Calculated properties

Calculations on Cs6PbF8 (R-3) with PBE0 yield an optical permittivity ε<sub>opt</sub> of 2.32, a min. optical phonon freq. (Γ point) of 32 1/cm and a top of the phonon spectrum at Γ with the LO–TO correction applied of 301 1/cm.